Computed values

Calculations on ordered MgS0.8Se0.2 [#139] with PET-OMat-S (machine-learned potential) yield a conventional cell volume (20 atoms) of 369.4 Å³.

With SevenNet-0 (machine-learned potential), we obtain for Mo6NiGa [#200] a cell volume V (8 atoms) of 121.6 Å³ and a volume per atom of 15.20 Å³.